Computed values

| Compound | Space group | Case | Theory | Remark | Result | measured |
|---|---|---|---|---|---|---|
| UPCl10 | P-1, #2 | - | r²SCAN+rVV10 | - | electrons per atom (filled shells, U 6d) 2.5; electrons per atom (filled shells, U 5f) 2.7; band centre from the valence band top (filled shells, U 5f) -1.30 eV; electrons per atom (filled shells, P 3p) 1.6; band centre from the valence band top (filled shells, P 3p) -7.62 eV; electrons per atom (filled shells, Cl 3p) 5.2 | - |
| La11Pt4In9 | Cmmm, #65 | - | DFT-r2SCAN | - | electrons per atom (filled shells, La 5d) 2.1; band centre from the Fermi level (filled shells, La 5d) -2.15 eV; electrons per atom (filled shells, La 4f) 0.2; band centre from the Fermi level (filled shells, La 4f) -1.63 eV; electrons per atom (filled shells, Pt 5d) 8.9; band centre from the Fermi level (filled shells, Pt 5d) -3.44 eV | - |
| Fm-3m NdSb(100) on P63/mmc InGaO3(10-12) | - | - | r²SCAN+rVV10 | - | shortest distance across 2.22 Å; interface dipole -1.55 eV | - |
| triplite (Mn2(PO4)F) | - | - | r²SCAN+U | - | mean phonon frequency (Mn) 187 cm-1; mean phonon frequency (P) 645 cm-1; mean phonon frequency (O) 504 cm-1; mean phonon frequency (F) 244 cm-1 | - |
| Cs2La2HfS6 | C2/m, #12 | - | r²SCAN+rVV10 | - | distance to the next valence band 0.00 eV | - |
| Mn4Al3Si4 | I4/mmm, #139 | - | DFT-r2SCAN | - | density 5.31 g/cm³; energy above competing phases 37 meV/atom; cohesive energy 4.14 eV/atom; states at Fermi level 0.41 per eV per atom | - |
| Lu2VNiO6 | R-3, #148 | on the lattice of La2VNiO6 | DFT-HSE06 | - | net magnetic moment 0.3 μB per atom | - |
| C12H14CaN4O8 | C2/c, #15 | - | DFT-HSE06 | - | calculated band gap 4.7 eV | - |
| Rb2SnAs2Se6 | P-3, #147 | - | DFT-HSE06 | - | calculated least direct gap 1.43 eV | - |
| Nb12Ga3Sn | Pmmm, #47 | - | DFT-r2SCAN | - | interband ε2 (0.5 eV) 117; interband ε2 (0.75 eV) 64; interband ε2 (1 eV) 30; interband ε2 (1.25 eV) 33; interband ε2 (1.5 eV) 30; interband ε2 (2 eV) 28 | - |
| Ag7Au5 | Pmm2 | - | DFT-r2SCAN | - | unscreened plasma energy of free electrons 7.99 eV; least unscreened plasma energy over polarisations 7.48 eV; plasmonic quality −ε1/ε2 at 633 nm 8.5; sunlight absorbed by an opaque piece 14 %; daylight through a 10 nm film 64 %; width of hyperbolic range 0.00 eV | - |
| P-Ti3AlC | - | - | DFT-r2SCAN | - | lattice constant a 4.171 Å; density 4.180 g/cm³; mean distance to the nearest neighbour 2.258 Å; mean distance from Al to its 12 nearest neighbours 2.949 Å | a = 4.16 Å (perovskite) |
| YbAl2Ge2 | P-3m1 | - | DFT-HSE06 | - | calculated band gap 0.0 eV | - |
| non-crystalline Zr22.9Ta8.9O68.2 | - | - | DFT-r2SCAN | a learned potential made the glass | static dielectric constant 22.469 | - |
| In5S5Cl | P2_1/m, #11 | - | DFT-r2SCAN | - | shear modulus 19 GPa; Young's modulus 49 GPa | - |
| Ba7Ir12B12 | R-3m, #166 | B and Ir on each other's sites, charge: 0 | DFT-r2SCAN | - | energy to exchange two nearby atoms 2.52 eV | - |